Computed values

Positive charge carriers (holes) in CuPt-ordered GaInAs2 (No. 160) was studied in r2SCAN+SOC (remark: The undoped crystal's own electrons and holes change the coefficient by 10 μV/K or more up to 10¹⁸ per cm³ at 300 K, up to 10¹⁹ at 600 K and up to 10¹⁹ at 900 K, and the second set's often at heavier doping and lower temperature too. Those values, of which some even have their sign reversed, hang on the gap, and on giving electrons and holes the same relaxation time. r2SCAN usually makes a gap too narrow. HSE06 gives these bands a gap of 0.38 eV), where its Seebeck coefficient S at T = 900 K and doping concentration 1e+18 cm⁻³ equals -62 uV/K, its Seebeck coefficient S at T = 900 K and doping concentration 1e+19 cm⁻³ equals 102 uV/K, its Seebeck coefficient S at T = 900 K and doping concentration 1e+20 cm⁻³ equals 226 uV/K and its Seebeck coefficient S at T = 900 K and doping concentration 1e+21 cm⁻³ equals 101 uV/K. Ti2PdSi2 (Immm) was studied in r2SCAN, where its lowest zone-center optical phonon frequency (negative if imaginary) equals 147.3 cm-1. Within r2SCAN, V_Ga^0 (site 4 of 6) in Al2Ga6N7P (No. 156) (calculated in a cell of 48 atoms) is found to have a mean outward relaxation of the nearest neighbours around the defect of 0.001 Å and a greatest distance moved by any host atom of 0.894 Å. Within r2SCAN+rVV10, P-6m2 WN(10-10) on I41/amd MoB(001), fit 2 is found to have a work of separation W_sep of 2.34 J m⁻², a shortest distance across the interface of 1.49 Å and a work function of the film minus that of the substrate of 0.409 eV.